DFT results

lithium calcium silicate [I-42m] was studied in r2SCAN, where its largest Pockels coefficient equals 0.68 pm/V, its largest n3r equals 3.29 pm/V and its largest n3r over the permittivity along the field equals 0.28 pm/V.
RbHTeOF₄ [C2/c] was studied in r2SCAN, where its largest Pockels coefficient equals 0.00 pm/V, its largest n3r equals 0.00 pm/V and its largest n3r over the permittivity along the field equals 0.00 pm/V.
Within r2SCAN, Zr7O11N2 [P1] is found to have a largest Pockels coefficient of 2.65 pm/V, a largest n3r of 34.7 pm/V and a largest n3r over the permittivity along the field of 1.04 pm/V.
Mg4Te3S [Pmm2] was studied in r²SCAN and r²SCAN+rVV10, where its largest Pockels coefficient equals 0.95 pm/V, its largest n3r equals 9.92 pm/V and its largest n3r over the permittivity along the field equals 1.38 pm/V.
Within r²SCAN and r²SCAN+rVV10, arsenic pentaselenide [Fdd2] is found to have a largest Pockels coefficient of 5.46 pm/V, a largest n3r of 91.1 pm/V and a largest n3r over the permittivity along the field of 11.6 pm/V.
MgZn3Te4 [I-42m] was studied in r²SCAN and r²SCAN+rVV10, where its largest Pockels coefficient equals 3.65 pm/V, its largest n3r equals 67.6 pm/V and its largest n3r over the permittivity along the field equals 7.12 pm/V.
Within r2SCAN, AgB₄O₆F [C2] is found to have a largest Pockels coefficient of 1.38 pm/V, a largest n3r of 6.02 pm/V and a largest n3r over the permittivity along the field of 1.14 pm/V.
Within r²SCAN and r²SCAN+rVV10, Ag₃NbTe₄ [P-43m] is found to have a largest Pockels coefficient of 0.50 pm/V, a largest n3r of 9.62 pm/V, a largest n3r over the permittivity along the field of 1.24 pm/V and a refractive index of 2.686.